DFT results

Task: estimate the PET-MAD-S 1.6+D3(BJ) (machine-learned potential) result for Cd2HgZn3S6 (P3m1) (remark: without LO-TO splitting).
Answer: top zone-centre optical mode 351 cm-1

Task: estimate the HSE06+D3 result for Tilden's reagent (Pnma) (P = 3 GPa).
Answer: longest center-to-vertex distance in the O coordination polyhedron 1.114 angstrom and volume change -16.38 %

Q: What does HSE06 + spin-orbit coupling give for hole transport in RuSi4P4 (P1)?
A: The Seebeck coefficient at 600 K and a carrier concentration of 1e+18 cm⁻³ is 705 μV/K, the Seebeck coefficient at 600 K and a carrier concentration of 1e+19 cm⁻³ is 507 μV/K, the Seebeck coefficient at 600 K and a carrier concentration of 1e+20 cm⁻³ is 311 μV/K and the Seebeck coefficient at 600 K and a carrier concentration of 1e+21 cm⁻³ is 132 μV/K.

Q: What does r2SCAN with HSE06 band edges give for substitutional La on the Hg site (LaHg) in ordered Mg0.75Hg0.25O (Cmmm) (remark: further charges may be stable)?
A: The charge-state transition level (0/+1) under the CBM is 0.01 eV.

Q: What does r2SCAN meta-GGA give for RuOsBe2Ge2 (P4mm) (temperature: 300)?
A: The lattice thermal conductivity along the most conductive direction at 300 K (BTE, r2SCAN) is 23.04 W/mK, the isotope-pure κ_ph at T = 300 K, averaged over directions (BTE, r2SCAN) is 23.19 W/mK, the τ_4ph⁻¹/τ_tot⁻¹ for heat-carrying modes (r2SCAN-BTE, T = 300 K) is 7.8 %, the phonon mean free path at 50% cumulative lattice thermal conductivity at 300 K (BTE, r2SCAN) is 48.6 nm, the lattice thermal conductivity along the a axis at 300 K from the Boltzmann transport equation with r2SCAN is 23.04 W/mK and the κ_lat,b (300 K, BTE, r2SCAN) is 23.04 W/mK.

Task: estimate the HSE06 hybrid DFT result for N on S's site in NaLuS2 (R-3m).
Answer: charge-state transition level (-1/0) referenced to the VBM 0.75 eV and charge-state transition level (-1/0) under the CBM 2.53 eV

Q: What does r2SCAN meta-GGA give for TeSe3O9 (Cc)?
A: The 46 component of the elastic stiffness tensor in Voigt notation is 8.3 GPa.

Task: estimate the r2SCAN+rVV10 result for C11H11NOS2 (P-1).
Answer: energy above hull (E_hull) 180 meV atom⁻¹, cohesive energy per atom 4.87 eV/atom and ρ_calc 1.51 g/cc